formula; symmetry; functional; volume of the conventional unit cell (16 atoms) [Å³]
In4P3Sb; Cm; PBEsol; 440.1